DFT results

GGA-PBEsol predicts that TlPbBr$_{3}$ [Pnma, #62] has a unit cell volume of 640.6 Å³ and a number of formula units Z of 4.
r²SCAN predicts that Mg$_{3}$W$_{5}$Ag$_{2}$ [P4/nmm, #129] has a volume of the unit cell of 1384 Å³ and a number of atoms in the cell of 80.
PET-OMAD-S (machine-learned potential) gives ordered Mg$_{0.25}$Cd$_{0.25}$Zn$_{0.5}$S$_{0.75}$Se$_{0.25}$ [Cm, #8] a unit cell volume (16 atoms) of 353.8 Å³.
GGA-PBE gives Sc2PBr [P4/mmm] a volume of the unit cell of 75.66 Å³, a number of atoms in the cell of 4 and a volume per atom of 18.91 Å³.
GGA-PBEsol gives baddeleyite-type NbNO [P21/c] a cell volume V of 126.5 Å³ and a number of atoms in the cell of 12.
r²SCAN+rVV10 predicts that Fe(O2)F6 [P-1] has a unit cell volume (Z = 1) of 106.6 Å³.
r²SCAN+rVV10 gives RbInSb$_{2}$ [P4$_{2}$/ncm, #138] a conventional cell volume of 629.0 Å³, a number of atoms in the cell of 16 and a volume per atom of 39.31 Å³.
r²SCAN gives SrFe2OS2 [Pmmn] a cell volume V of 224.5 Å³, a number of atoms in the cell of 12 and a volume per atom of 18.71 Å³.
GGA-PBEsol gives YWN$_{3}$ [Pmc2$_{1}$, #26] a conventional cell volume (10 atoms) of 126.7 Å³.
vdW-DF2 predicts that TaCu [P6$_{3}$/mmc, #194] has a unit-cell volume (4 atoms) of 69.70 Å³ and a volume per atom of 17.42 Å³.
r²SCAN gives BaPo [Fm-3m] a cell volume (8 atoms) of 373.4 Å³ and a volume per atom of 46.68 Å³.
GGA-PBEsol predicts that chalcopyrite CdGeAs$_{2}$ has a unit-cell volume (16 atoms) of 399.8 Å³.
GGA-PBE gives KI [P6$_{3}$/mmc, #194] a unit cell volume (4 atoms) of 228.7 Å³.
PET-OMat-S (machine-learned potential) predicts that BaPb$_{3}$Ca$_{4}$Te$_{8}$ [I4/mmm, #139] has a unit cell volume (Z = 2) of 1134 Å³.
LDA predicts that PbSc2SnO6 [R3] has a cell volume V (hexagonal axes) of 375.5 Å³, a number of atoms in the cell of 30 and a volume per atom of 12.52 Å³.
r²SCAN+D3(BJ) predicts that C$_{2}$H$_{4}$N$_{2}$Te$_{2}$ [P2$_{1}$/c, #14] has a cell volume of 319.3 Å³ and a number of formula units Z of 2.